Within DFT-HSE06, Ba2Pb2P2O (space group I4/mmm) is found to have a unit cell volume of 392.0 Å³ and a number of formula units Z of 2.
Within DFT-PBEsol, Ti$_{2}$NbCo$_{4}$Ag (space group P2/m) is found to have a volume of the unit cell of 207.8 Å³ and a number of formula units Z of 2.
Within DFT-r2SCAN, YCuZnAl2 (space group I4mm) is found to have a volume of the unit cell of 175.9 Å³, a number of formula units Z of 2 and a volume per atom of 17.59 Å³.
Zr$_{3}$MoHf$_{2}$Ta$_{2}$C$_{4}$N$_{4}$ (space group C2/m) was studied in DFT-PBEsol, where its unit cell volume equals 365.8 Å³ and its number of atoms in the cell equals 32.
Within DFT-PBEsol, In$_{2}$Bi (space group P6$_{3}$/mmc) is found to have a unit cell volume of 166.9 Å³ and a number of atoms in the cell of 6.
In$_{2}$Pb$_{7}$ (space group P$\bar{3}$1m) was studied in DFT-PBEsol, where its conventional cell volume equals 262.5 Å³, its number of atoms in the cell equals 9 and its volume per atom equals 29.17 Å³.
RbPSSe$_{2}$ (space group Immm) was studied in DFT-HSE06, where its conventional cell volume (20 atoms) equals 652.2 Å³ and its volume per atom equals 32.61 Å³.
monoclinic BaCO$_{3}$ (space group P2$_{1}$/m) was studied in vdW-DF-cx, where its cell volume (Z = 2) equals 153.8 Å³.